DFT results

tetragonal Ruddlesden–Popper Ca3Mn2O7 | r²SCAN+U | conventional cell volume 265.0 Å³ | number of formula units Z 2
tolovkite (IrSbS) | r²SCAN+rVV10 | unit cell volume 221.7 Å³ | number of formula units Z 4
MnPtNi2 in C2/m | SOGGA | unit cell volume (8 atoms) 95.82 Å³
ZrTaSi in Imma | DFT-PBEsol | unit-cell volume 209.4 Å³ | number of formula units Z 4
ordered Al0.75Ga0.25Te in I422, #97 | DFT-PBEsol | unit cell volume (16 atoms) 419.4 Å³
TiSnS3Se in P3m1, #156 | PBE+D3(BJ) | cell volume V 122.6 Å³ | number of atoms in the cell 6
AuAlTe2 in I-42d, #122 | rev-vdW-DF2 | cell volume 492.4 Å³ | number of formula units Z 4
KFeSe2 in C2/c, #15 | DFT-PBE (remark: not the ground state) | unit cell volume 443.9 Å³ | number of formula units Z 4 | volume per atom 27.74 Å³
PtNiCuAl3 in Amm2, #38 | DFT-PBEsol | unit cell volume (12 atoms) 159.2 Å³
Zr2N2O in C2/m, #12 | DFT-PBEsol | volume of the unit cell (20 atoms) 288.8 Å³ | volume per atom 14.44 Å³
W7Nb in P-4m2, #115 | DFT-PBE | unit cell volume 132.4 Å³ | number of atoms in the cell 8
Pb4ZnS4Te in Imm2, #44 | GAM | unit cell volume (20 atoms) 716.6 Å³
Zr4TaMoC2N2 in Pmma, #51 | DFT-r2SCAN | conventional cell volume 272.4 Å³ | number of atoms in the cell 20
layered hexagonal scandium mononitride | PET-MAD-S 1.6 (machine-learned potential) | conventional cell volume (4 atoms) 53.26 Å³
Zr2ScAl9 in P-3m1, #164 | MS-B86bl | unit cell volume (12 atoms) 207.8 Å³
Ti4CrGe3 in I4/mcm, #140 | DFT-r2SCAN | unit cell volume (Z = 4) 480.4 Å³
palladium | WC | unit-cell volume (4 atoms) 58.97 Å³
gadolinium monosilicide in Pnma, #62 | r²SCANh | unit cell volume 178.5 Å³ | number of formula units Z 4 | volume per atom 22.31 Å³
HoFe3(BO3)4 in R32 | r²SCAN+U | conventional cell volume (hexagonal axes) 596.4 Å³ | number of atoms in the cell 60 | volume per atom 9.940 Å³
Li3Ni2O2F3 in I4/mmm, #139 | B3LYP | unit cell volume 177.2 Å³ | number of formula units Z 2
Ga3Al3N4P2 in P3m1, #156 | DFT-r2SCAN | unit cell volume 162.7 Å³ | number of formula units Z 1
CsTh2Sb3 in P21/m, #11 | r²SCAN+rVV10 | unit cell volume (12 atoms) 450.7 Å³ | volume per atom 37.56 Å³
In3B5Sb8 in P3m1 | PBE+D3(BJ) | unit-cell volume 339.2 Å³ | number of formula units Z 1
MgEuTl in Pnma, #62 | PBE+U | volume of the conventional unit cell (12 atoms) 363.4 Å³ | volume per atom 30.28 Å³
Ba2MgTe3 in P-6, #174 | DFT-PBE | cell volume (6 atoms) 311.9 Å³
metacinnabar (mercuric sulfide) | DFT (LDA) | unit cell volume (Z = 4) 197.4 Å³
Pb2Sn2TeS2Se in Cm, #8 | DFT-r2SCAN | volume of the conventional unit cell 457.4 Å³ | number of atoms in the cell 16
Ni3Al2 in Fdd2, #43 | DFT-r2SCAN | unit-cell volume 461.6 Å³ | number of formula units Z 8
NbMnGaC in P-6m2, #187 | DFT-PBEsol | cell volume 99.45 Å³ | number of formula units Z 2
Zr3Ti3Ga2P in P-62m, #189 | DFT-PBEsol | unit cell volume 156.1 Å³ | number of formula units Z 1 | volume per atom 17.35 Å³
CsNbWO5F2 in Pmm2 | r²SCAN+rVV10 | unit cell volume (Z = 2) 309.2 Å³
NaRbBi2Se4 in C2, #5 | PBEsol+D3(BJ) | conventional cell volume 454.2 Å³ | number of atoms in the cell 16